crystal  space group  method  result
elpasolite YNaCs2F6  -  r2SCAN0  unit-cell volume (Z = 4) 728.0 Å³; volume per atom 18.20 Å³
monoclinic Mo6W  C2/m, monoclinic  PET-OMAD-S (machine-learned potential)  unit cell volume 215.4 Å³; number of atoms in the cell 14